DFT results

Task: estimate the r2SCAN+rVV10 shifted to the HSE06 gap result for triclinic CNS3BrAsF6 [P-1, triclinic].
Answer: RI at 589 nm (50° from the c axis) 0.00, RI at 589 nm (41° from the c axis) 1.91 and refractive index at 589 nm in a direction 31° from the a axis 2.23